Calculated properties

crystal, space group, functional, result
intermetallic FeCo4, I4/m, r²SCAN, modulus of rigidity 109 GPa; E 278 GPa
K2ReI4Cl2, C2/m, r2SCAN+rVV10, atomic volume 34 Å³ per atom
intermetallic Sc2MgAl, P4/mmm, r²SCAN, number of 3d electrons per scandium atom in filled states 2.0; occupied Sc 3d band center relative to the Fermi level -1.25 eV; number of 3p electrons per aluminum atom in filled states 2.8; occupied Al 3p band center relative to the Fermi level -2.09 eV
HfNiGa, P-62m, r²SCAN, unscreened Drude plasma energy 3.05 eV; smallest principal value of unscreened ħω_p 0.80 eV; ħω of the lowest plasmon 17.01 eV; α_s (opaque sample) 45 %; T_lum (film thickness 10 nm) 16 %; hyperbolic bandwidth 0.46 eV
hafnium iridium carbide (Hf2Ir6C), Fm-3m, OFR2, mean density of states in a window of roughly ±0.2 eV centred on E_F 0.426 states/eV per atom
sodium vanadium oxide (NaV3O7), C2, HSE, calculated bandgap energy 2.0 eV
PbH2CdO2Cl2, P3m1, AFQMC, cohesive energy (E_coh) 3.361 eV atom⁻¹
Sc8SiTe4Se3, R-3m, r²SCAN, average net Bader charge per Sc atom 1.56 e; average net Bader charge per Si atom -2.22 e; average net Bader charge per Te atom -1.36 e; average net Bader charge per Se atom -1.61 e
ruthenium rhodium phosphide (RuRhP), F-43m, GGA-PBEsol, mean density of states in a window of roughly ±0.2 eV centred on E_F 0.973 states/eV per atom; Fermi-surface average of v_F 4.657 10⁵ m/s; Voigt–Reuss–Hill shear modulus 77.78 GPa; E_VRH 212.0 GPa; c11 488.6 GPa; c12 142.4 GPa
"KNbO3/BiInO3 heterojunction, strained to BiInO3 (001)", -, a dielectric-dependent hybrid with spin–orbit coupling, VBO (first layer − the second layer) -0.223 eV; calculated energy gap of the first layer 2.703 eV; calculated energy gap of the second layer 3.432 eV
potassium gold sulfide (KAuS3), C2/c, r²SCAN, r2SCAN gap without SOC 2.06 eV
In3KO2F6, P-3m1, r²SCAN, number of 2p electrons per oxygen atom in filled states 5.0; DOS-weighted average of E − E_VBM over occupied O 2p states -1.06 eV; number of 2p electrons per fluorine atom in filled states 5.6; DOS-weighted average of E − E_VBM over occupied F 2p states -2.70 eV